Simulation summary

Crystal	Symmetry	Theory	Remark	Total magnetic moment [μB per formula unit]
KNi2Sb2	C2/m	r2SCAN meta-GGA	-	0.00
LaBN	C2/m	r2SCAN meta-GGA	-	0.00
Fe2Rh3Si	P4/nmm	r2SCAN meta-GGA	-	8.32
potassium copper cobalt fluoride KCuCoF₅	Imma	PBE+U	another spin order may be lower	2.0
Cs₂AgBiBr₆ (CABB)	Fm3̄m	r2SCAN+rVV10	-	0.00
HfVTi2O8	Cmm2	HSEsol	another spin order may be lower	1.00
Ta-W compound Ta₅W₃	P4/mmm	r2SCAN+rVV10	-	0.00
A15 trivanadium silicide	-	r2SCANh	-	1.0
NbCrC2	P4/mmm	BEEF-vdW	another spin order may be lower	2.14
Ca₃Cr₂Si₃O₁₂	Ia3̄d	vdW-DF-cx	in its own antiferromagnetic order	0.00
sodium praseodymium ruthenium hydride NaPrRuH₆	P4/nmm	DFT (PBEsol)	another spin order may be lower	2.00
Gd2Cu2AlGa5	Amm2	DFT (PBEsol)	another spin order may be lower	14.04
Ta₄SeS	P4mm	r2SCAN+D4	-	0.00
TlPb₂SbS₄	Cm	r2SCAN meta-GGA	-	0.00
Hg₄OF₆	P4̄3m	r2SCAN meta-GGA	-	0.00
manganese cobalt phosphide MnCoP	Pnma	DFT (PBE)	-	2.98